First-principles data

## Hf2GaN (R3m)
MACE-MPA-0 (machine-learned potential) results
bulk modulus: 141 GPa

## hexagonal BeO(10$\bar{1}$0) on orthorhombic Ag$_{2}$O$_{3}$(110)
r²SCAN+rVV10 with HSE06 band edges results
valence offset (film less substrate): -1.02 eV
conduction offset (film less substrate): 6.88 eV

## Mn-Fe-Co-Ni compound MnFe$_{3}$Co$_{4}$Ni$_{8}$ (Pmm2), Al$_{\mathrm{Ni}}$ center (site 6 of 8), 12.5% Al doping
PBEsol results
density of states within about 0.4 eV of the Fermi level: 0.955 states/eV per atom
spin polarisation near the Fermi level: -26.73 %
net spin moment of the cell: 20.54 μB
largest spin moment on one atom: 3.112 μB

## LiSrBiCl$_{6}$ (lithium strontium bismuth chloride) (P$\bar{3}$1c)
r²SCAN+rVV10 results
calculated least direct gap with spin-orbit coupling: 3.32 eV

## Ti$_{8}$Al$_{2}$Sn$_{3}$N$_{4}$ (titanium aluminum tin nitride) (Pm)
r2SCAN results
formation energy: -1.1 eV per atom

## C11H9ClO4 (P21)
r²SCAN+rVV10 results
mean Bader charge (C): 0.37 e
mean Bader charge (H): 0.08 e
mean Bader charge (O): -1.15 e
mean Bader charge (Cl): -0.24 e

## SrPtAs (I41md)
r2SCAN results
permittivity at 633 nm (ε1): -0.20
permittivity at 633 nm (ε2): 15

## TaNbZn (Cmmm)
r2SCAN results
formation energy: 0.0 eV per atom

## DyAsSe (Pnma), at 300 K
r2SCAN results
frequency below which heat is carried (50%): 77 cm-1
frequency below which heat is carried (90%): 141 cm-1

## La2PdAu4Ga3 (P-4m2)
r2SCAN results
interband ε2 (3 eV): 8.3
interband ε2 (5 eV): 7.8

## BaC$_{4}$Co$_{3}$O$_{12}$ (R3)
r²SCAN+U results
bulk over shear modulus: 2.59
longitudinal sound speed: 5.69 km/s
transverse sound speed: 2.87 km/s
mean sound speed: 3.22 km/s
Debye temperature: 431 K
minimum lattice thermal conductivity: 1.3 W/(m K)

## C$_{26}$H$_{10}$F$_{2}$N$_{4}$S$_{2}$ (P$\bar{1}$), at a pressure of 3 GPa
HLE17 results
remark: doubtful
mean electron effective mass: 1.09 electron masses